Simulation summary

| crystal | symmetry | functional | result |
|---|---|---|---|
| MnPdCu2 | P4/mmm | r2SCAN | energy above the convex hull 57 meV per atom; cohesive energy (E_coh) 3.99 eV per atom; DOS(EF) 0.22 per eV per atom; bare Sommerfeld coefficient 2.04 mJ/(mol K²); ρ_calc 9.06 g/cm3 |
| Ba2MgPt4In3 | P-4m2 | r2SCAN | energy above the convex hull 48 meV per atom; cohesive energy (E_coh) 4.36 eV per atom; DOS(EF) 0.47 per eV per atom; bare Sommerfeld coefficient 11.2 mJ/(mol K²); ρ_calc 9.74 g/cm3; ΔEf with SOC -0.752 eV per atom |
| TiTaB3 | Cmcm | r2SCAN | energy above the convex hull 16 meV per atom; cohesive energy (E_coh) 7.25 eV per atom; DOS(EF) 0.15 per eV per atom; bare Sommerfeld coefficient 1.70 mJ/(mol K²); ρ_calc 9.02 g/cm3; ΔEf with SOC -1.008 eV per atom |
| Ba14Au6N3 | P3m1 | r2SCAN | energy above the convex hull 31 meV per atom; cohesive energy (E_coh) 3.38 eV per atom; DOS(EF) 0.55 per eV per atom; bare Sommerfeld coefficient 30.1 mJ/(mol K²); ρ_calc 6.12 g/cm3; ΔEf with SOC -0.622 eV per atom |
| Y3Rh5B2 | P4/mbm | r2SCAN | energy above the convex hull 10 meV per atom; cohesive energy (E_coh) 6.02 eV per atom; DOS(EF) 0.35 per eV per atom; bare Sommerfeld coefficient 8.3 mJ/(mol K²); ρ_calc 8.56 g/cm3 |
| La2CoPdC | P4/mmm | r2SCAN | energy above the convex hull 39 meV per atom; cohesive energy (E_coh) 5.30 eV per atom; DOS(EF) 0.46 per eV per atom; bare Sommerfeld coefficient 5.40 mJ/(mol K²); ρ_calc 7.35 g/cm3 |
| LaNiRh2B | P4/mmm | r2SCAN | energy above the convex hull 21 meV per atom; cohesive energy (E_coh) 5.75 eV per atom; DOS(EF) 0.13 per eV per atom; bare Sommerfeld coefficient 1.60 mJ/(mol K²); ρ_calc 9.28 g/cm3 |
| Sc2Ni2Be | C2/c | r2SCAN | energy above the convex hull 13 meV per atom; cohesive energy (E_coh) 4.64 eV per atom; DOS(EF) 0.72 per eV per atom; bare Sommerfeld coefficient 8.55 mJ/(mol K²); ρ_calc 4.91 g/cm3 |
| Zr2TiNi3PdAs4 | Pm | r2SCAN | energy above the convex hull 42 meV per atom; cohesive energy (E_coh) 4.97 eV per atom; DOS(EF) 0.21 per eV per atom; bare Sommerfeld coefficient 5.4 mJ/(mol K²); ρ_calc 7.61 g/cm3 |
| Hf4MnRu5 | P4/mmm | r2SCAN | energy above the convex hull 20 meV per atom; cohesive energy (E_coh) 6.71 eV per atom; DOS(EF) 0.38 per eV per atom; bare Sommerfeld coefficient 9.0 mJ/(mol K²); ρ_calc 12.99 g/cm3; ΔEf with SOC -0.704 eV per atom |
| Sr2ScPd3Sb4 | P-4m2 | r2SCAN | energy above the convex hull 71 meV per atom; cohesive energy (E_coh) 3.93 eV per atom; DOS(EF) 0.49 per eV per atom; bare Sommerfeld coefficient 11.5 mJ/(mol K²); ρ_calc 6.95 g/cm3; ΔEf with SOC -0.915 eV per atom |
| Sc5RuIn2 | Pbam | r2SCAN | energy above the convex hull 53 meV per atom; cohesive energy (E_coh) 4.38 eV per atom; DOS(EF) 0.66 per eV per atom; bare Sommerfeld coefficient 12.48 mJ/(mol K²); ρ_calc 5.36 g/cm3 |
| CaPdSi | Imm2 | r2SCAN | energy above the convex hull 24 meV per atom; cohesive energy (E_coh) 4.42 eV per atom; DOS(EF) 0.38 per eV per atom; bare Sommerfeld coefficient 2.73 mJ/(mol K²); ρ_calc 5.09 g/cm3 |
| Ba2Zn15Al2 | R-3m | r2SCAN | energy above the convex hull 62 meV per atom; cohesive energy (E_coh) 1.93 eV per atom; DOS(EF) 0.19 per eV per atom; bare Sommerfeld coefficient 8.4 mJ/(mol K²); ρ_calc 6.53 g/cm3 |
| Ba2LaIrO6 | C2/m | r2SCAN | energy above the convex hull 0.0 meV per atom; cohesive energy (E_coh) 5.75 eV per atom; DOS(EF) 0.34 per eV per atom; bare Sommerfeld coefficient 8.1 mJ/(mol K²); ρ_calc 7.40 g/cm3; ΔEf with SOC -2.551 eV per atom |
| Ta3B2P | P6_3/mmc | r2SCAN | energy above the convex hull 80 meV per atom; cohesive energy (E_coh) 7.46 eV per atom; DOS(EF) 0.19 per eV per atom; bare Sommerfeld coefficient 2.70 mJ/(mol K²); ρ_calc 12.37 g/cm3; ΔEf with SOC -0.854 eV per atom |
| LaCu6Ga4 | P-6m2 | r2SCAN | energy above the convex hull 73 meV per atom; cohesive energy (E_coh) 3.77 eV per atom; DOS(EF) 0.35 per eV per atom; bare Sommerfeld coefficient 9.0 mJ/(mol K²); ρ_calc 7.91 g/cm3 |
| Ba2Au4SnGe3 | P-4m2 | r2SCAN | energy above the convex hull 15 meV per atom; cohesive energy (E_coh) 3.81 eV per atom; DOS(EF) 0.40 per eV per atom; bare Sommerfeld coefficient 9.5 mJ/(mol K²); ρ_calc 9.83 g/cm3; ΔEf with SOC -0.559 eV per atom |
| Rb3TlCe3S8 | R-3m | r²SCAN+rVV10 | energy above the convex hull 65 meV per atom; cohesive energy (E_coh) 4.54 eV per atom; DOS(EF) 1.07 per eV per atom; bare Sommerfeld coefficient 37.8 mJ/(mol K²); ρ_calc 4.19 g/cm3; ΔEf with SOC -1.706 eV per atom |
| LuNiGa4 | Cmcm | r2SCAN | energy above the convex hull 0.0 meV per atom; cohesive energy (E_coh) 3.90 eV per atom; DOS(EF) 0.27 per eV per atom; bare Sommerfeld coefficient 3.90 mJ/(mol K²); ρ_calc 8.71 g/cm3 |
| Ir2ZnAl | P4/mmm | r2SCAN | energy above the convex hull 0.0 meV per atom; cohesive energy (E_coh) 5.51 eV per atom; DOS(EF) 0.21 per eV per atom; bare Sommerfeld coefficient 2.00 mJ/(mol K²); ρ_calc 14.73 g/cm3; ΔEf with SOC -0.652 eV per atom |
| Sr7Ca | Fm-3m | r2SCAN | energy above the convex hull 14 meV per atom; cohesive energy (E_coh) 1.82 eV per atom; DOS(EF) 0.72 per eV per atom; bare Sommerfeld coefficient 13.52 mJ/(mol K²); ρ_calc 2.45 g/cm3 |
| Y4Co4In | C2/m | r2SCAN | energy above the convex hull 91 meV per atom; cohesive energy (E_coh) 4.38 eV per atom; DOS(EF) 0.56 per eV per atom; bare Sommerfeld coefficient 11.88 mJ/(mol K²); ρ_calc 6.37 g/cm3 |
| Mg3RhIn | Cmcm | r2SCAN | energy above the convex hull 0.0 meV per atom; cohesive energy (E_coh) 2.97 eV per atom; DOS(EF) 0.32 per eV per atom; bare Sommerfeld coefficient 3.80 mJ/(mol K²); ρ_calc 4.95 g/cm3 |